Task: estimate the r2SCAN meta-GGA result for Y6ZnGe2S14 in P3.
Answer: formation energy -1.75 eV/atom

Q: What does r2SCAN shifted to the HSE06 gap give for PdF4 in Fdd2?
A: The long-wavelength limit of the optical refractive index n_∞ is 1.99, the optical dielectric constant is 3.97, the optical constant n at 589 nm is 2.10, the optical birefringence (λ → ∞) is 0.091, the Δn(589 nm) is 0.136 and the Abbe number is 9.6.

Task: estimate the r2SCAN meta-GGA result for SrLaZn2Si2 in P-3m1.
Answer: B_0 66 GPa

Q: What does r2SCAN meta-GGA give for Zr2CuBi3 in P-4m2?
A: The theoretical E_g is 0.00 eV.